rock-salt TaC [Fm-3m], dilute Ir solute by DFT (r2SCAN) (remark: it replaces Ta) => E_sol at the solubility limit 3.75 eV, volume change ΔV -0.9 Å³ per solute atom
CoAsS [Pmn21], Se on S's site, in the growth that favours it most by r2SCAN with HSE06 band edges => defect formation energy with EF halfway between the VBM and CBM 0.05 eV
PdCuAl2 [P4/mmm, tetragonal] by DFT (r2SCAN) => elastic constant C11 263 GPa, elastic constant C12 62.1 GPa, elastic constant C13 141 GPa, elastic constant C33 183 GPa, elastic constant C44 108 GPa, elastic constant C66 27.6 GPa
FrTl5I6 [C2/m, monoclinic] by r2SCAN+rVV10 => volume per atom 44.6 Å^3/atom
CrCo2Pd9 [P4/mmm] by DFT (r2SCAN) => logarithmic volume derivative of the magnetic moment 0.41, bulk modulus −V(∂P/∂V) 172 GPa
Mn3PaO8 [C2/m, monoclinic] by hybrid DFT (HSE06) => highest Mn on-site moment magnitude within atom-centered spheres 3.09 Bohr magnetons, highest O on-site moment magnitude within atom-centered spheres 0.25 Bohr magnetons
GaAlTeO6 [P42nm, tetragonal] by DFT (r2SCAN) => no 1.920, index of refraction for c-polarized light 1.997
CuAu4Zn2Ge [R-3m] by DFT (r2SCAN) => unscreened free-carrier plasma energy ħω_p 7.20 eV, unscreened plasma energy (minimum over polarisation directions) 7.06 eV, energy of the lowest-lying plasmon 11.94 eV, −ε1/ε2 at 633 nm 0.78, solar absorptance αs (opaque) 25 %, daylight transmission at 10 nm thickness 19 %